1. CuRuSe4 [P21/c], spin-orbit: if heavy: r2SCAN with the coupling to phonons Sommerfeld coefficient γ (r2SCAN, SOC-corrected where applicable) 9.23 mJ/(mol K²)
2. Ti2Mo2N3 [I4/mmm, No. 139], spin-orbit: if heavy: r2SCAN with the coupling to phonons Sommerfeld coefficient γ (r2SCAN, SOC-corrected where applicable) 9.88 mJ/(mol K²)
3. Nb3Se2 [I4/mmm, No. 139]: r2SCAN with the coupling to phonons Sommerfeld coefficient γ (r2SCAN, SOC-corrected where applicable) 5.45 mJ/(mol K²)
4. Y4Pt3Ga [Pmm2, No. 25]: Eliashberg theory (on r2SCAN's linear response, with PBEsol's spin-orbit correction) Sommerfeld coefficient γ (r2SCAN, SOC-corrected where applicable) 17.65 mJ/(mol K²), anisotropic Migdal–Eliashberg critical temperature Tc (r²SCAN, SOC-corrected where applicable) 0.5 K, electron-phonon coupling strength 0.43, superconducting Tc within the isotropic approximation to Eliashberg theory 0.3 K, r2SCAN London penetration depth λL in the clean limit, including any SOC correction 71 nm, ξ0 (clean limit, r2SCAN + any SOC correction) 1137 nm
5. TmZrN2 [R-3m, No. 166]: r2SCAN with the coupling to phonons Sommerfeld coefficient γ (r2SCAN, SOC-corrected where applicable) 3.35 mJ/(mol K²)
6. ScTi4N5 [R-3m], spin-orbit: if heavy: r2SCAN with the coupling to phonons Sommerfeld coefficient γ (r2SCAN, SOC-corrected where applicable) 14.64 mJ/(mol K²)
7. NbMoB2 [Amm2], spin-orbit: if heavy: r2SCAN with the coupling to phonons Sommerfeld coefficient γ (r2SCAN, SOC-corrected where applicable) 5.84 mJ/(mol K²)
8. Y3ON [C2/m], spin-orbit: if heavy: r2SCAN with the coupling to phonons Sommerfeld coefficient γ (r2SCAN, SOC-corrected where applicable) 6.79 mJ/(mol K²)
9. Ba3Pd6Pb5 [Immm]: Eliashberg theory (on r2SCAN's linear response, with PBEsol's spin-orbit correction) Sommerfeld coefficient γ (r2SCAN, SOC-corrected where applicable) 23.85 mJ/(mol K²), anisotropic Migdal–Eliashberg critical temperature Tc (r²SCAN, SOC-corrected where applicable) 0.6 K, electron-phonon coupling strength 0.54, superconducting Tc within the isotropic approximation to Eliashberg theory 0.6 K, r2SCAN London penetration depth λL in the clean limit, including any SOC correction 91 nm, ξ0 (clean limit, r2SCAN + any SOC correction) 543 nm
10. Ti4SiN3 [P63/mmc, No. 194]: r2SCAN with the coupling to phonons Sommerfeld coefficient γ (r2SCAN, SOC-corrected where applicable) 12.99 mJ/(mol K²)
11. Ca3RhGa3 [C2/m, No. 12]: r2SCAN with the coupling to phonons Sommerfeld coefficient γ (r2SCAN, SOC-corrected where applicable) 14.59 mJ/(mol K²)
12. Hf2B3 [Cmcm, No. 63]: Eliashberg theory (on r2SCAN's linear response, with PBEsol's spin-orbit correction) Sommerfeld coefficient γ (r2SCAN, SOC-corrected where applicable) 3.11 mJ/(mol K²), anisotropic Migdal–Eliashberg critical temperature Tc (r²SCAN, SOC-corrected where applicable) 0.0 K, electron-phonon coupling strength 0.25, superconducting Tc within the isotropic approximation to Eliashberg theory 0.0 K, electron–phonon coupling constant times mean square phonon energy (r2SCAN, including any spin–orbit correction) 573 meV², Allen-Dynes logarithmic average frequency ωln (r2SCAN, any SOC correction included) 32.2 meV